crystal	space group	functional	theoretical energy band gap [eV]
Ra2MnBr6	P21/c	r2SCAN+U+rVV10	4.12